First-principles data

Compound & Space group & System & Method & Calculated VBM–CBM gap [eV] \\
\hline
calcite CaCO3 & R-3c & - & an optimally tuned hybrid & 9.28 \\
tetragonal TiAgZnIn & P4mm & - & r²SCAN & 0.00 \\
hexagonal Y3CoAl3Si2 & P-62m & shear strain of +1.5% between the [0001] and [1-100] directions & r2SCAN+rVV10 & 0.00 \\
monoclinic Ba2MgAl2Sb4 & C2/m & - & r2SCAN+rVV10 & 0.10 \\
triclinic TaVO5 & P-1 & - & HSE & 3.08 \\
monoclinic C14H10Br2 & P21/c & pressure: 1.5 GPa & rVV10 & 3.12 \\
tetragonal Ca2RuGaN & P4/mmm & - & HSE & 0.00 \\
rhombohedral Sc2ZnSnO6 & R3 & ε_[0001] = +2%, uniaxial & evGW0@r2SCAN & 5.29 \\